Calculated properties

Task: estimate the r2SCAN meta-GGA result for WPt2 (space group Immm, #71).
Answer: 450 nm reflectance 57 %, 550 nm reflectance 54 %, 633 nm reflectance 55 % and 650 nm reflectance 57 %

Task: estimate the r2SCAN meta-GGA result for MnSn4Te4Se (space group I4, #79).
Answer: E_f -0.34 eV atom⁻¹